Calculated properties

Mn2TaO5 [Cmcm] was studied in r²SCAN+U, where its Mn magnetic moment equals 3.78 Bohr magnetons and its Ta magnetic moment equals 0.04 Bohr magnetons.